At the r²SCAN+U level, Sr2NiPdO5 (space group Cmc21) shows a C11 of 226 GPa, a C12 of 39.6 GPa, a C13 of 54.3 GPa, a C22 of 117 GPa, a C23 of 66.1 GPa and a C33 of 121 GPa.
According to r²SCAN, CuReF6 (space group Cc) has a ΔHf of -2.14 eV/atom.
At the r²SCAN+rVV10 level, RbAg3Te2 (space group C2/m) shows a calculated minimum direct energy gap of 0.63 eV.
At the r²SCAN+rVV10 shifted to the HSE06 gap level, Rh2TeSCl2 (space group Cm) shows an index of refraction at 45° to the a-axis for a wavelength of 589 nm of 3.27, a real part of the refractive index for E ∥ b at 589 nm of 3.73 and a principal refractive index at 589 nm (axis inclined 19° to c) of 4.01.
At the r²SCAN+rVV10 with HSE06 band edges level, P63/mmc Zn(0001) on Pna21 ZnSiN2(100) (remark: this method failed a lab check: a barrier's change between two metals on one substrate) shows a Schottky barrier Φn of 2.44 eV and a Schottky barrier Φp of 2.44 eV.
According to r²SCAN, Ca2(CN2)F2 (space group P-3m1) has a square root of the per-axis mean-square displacement (MSD) of Ca at 298 K of 0.089 Å, a square root of the per-axis mean-square displacement (MSD) of C at 298 K of 0.090 Å, a square root of the per-axis mean-square displacement (MSD) of N at 298 K of 0.105 Å and a square root of the per-axis mean-square displacement (MSD) of F at 298 K of 0.100 Å.
At the HSE level, Sr3Rh2Pd2Sb4 (space group P-3m1) shows a calculated band-gap energy of 0.00 eV.
At the r²SCAN with the gap of HSE06, with independent particles level, BeTe (space group F-43m) shows an extinction coefficient k of the film at 365 nm of 0.00 and a 365 nm refractive index (RI) of the film of 3.05.
At the r²SCAN+rVV10 level, C10H10O6 (space group C2/c) shows a mean Bader basin volume V_Bader of C of 8.1 Å^3, a mean Bader basin volume V_Bader of H of 4.9 Å^3 and a mean Bader basin volume V_Bader of O of 15.7 Å^3.
According to r²SCAN+U, Ni2O(SO4) (space group I41/amd) has a net magnetization of 0.00 μB/atom.
At the r²SCAN+rVV10 level, C9H9F3N2O3S (space group P21) shows a Vzz(S) of -26.9 ×10²¹ V/m², a (Vxx − Vyy)/Vzz at the S site of 0.66, an absolute value of the nuclear quadrupole coupling constant of sulfur of 45.1 MHz and a highest ν_NQR(S) of 24.1 MHz.
According to r²SCAN+rVV10, BaAg2SnSe4 (space group I222) has a vib. free energy (50 K) of 19 meV atom⁻¹, a vib. free energy (100 K) of 11 meV atom⁻¹, a vib. free energy (200 K) of -20 meV atom⁻¹, a vib. free energy (298 K) of -62 meV atom⁻¹, a vib. free energy (600 K) of -234 meV atom⁻¹ and a vib. free energy (1000 K) of -523 meV atom⁻¹.